DFT results

At the DD-RSH-CAM level, an Y_Si center in zinc-blende silicon carbide shows a ZPL energy for electron capture by the 0 charge state of 1.30 eV, a Franck–Condon shift for electron capture at charge 0 of 0.53 eV, a mean phonon energy of the q → q − 1 electron-capture transition with q = 0 of 71 meV, a lower limit of the Huang-Rhys parameter for electron capture at q = 0 of 7.5, a classical energy barrier to non-radiative electron capture by the defect in charge state 0 of 0.28 eV and a peak emission energy E_em for electron capture at charge 0 (if radiative) of 0.77 eV.
At the r²SCAN with HSE06 band edges level, a Mg_Sn center in Mg₆SnO₈ (Fm3̄m) (remark: further charges may be stable; The perfect crystal gains by a distortion that a defect or a carrier set off in another calculation, so it is probably unstable at 0 K, and these numbers are for the undistorted form) shows a ZPL energy for electron capture by the -1 charge state of 2.98 eV, a Franck–Condon shift for electron capture at charge -1 of 1.22 eV, a mean phonon energy of the q → q − 1 electron-capture transition with q = -1 of 65 meV, a lower limit of the Huang-Rhys parameter for electron capture at q = -1 of 18.8, a classical energy barrier to non-radiative electron capture by the defect in charge state -1 of 0.64 eV and a peak emission energy E_em for electron capture at charge -1 (if radiative) of 1.76 eV.